{"formula": "AgMg2InTe4", "sg": "I-42m, No. 121", "xc": "mBJ", "band gap calculated with the modified Becke–Johnson potential [eV]": 2.00}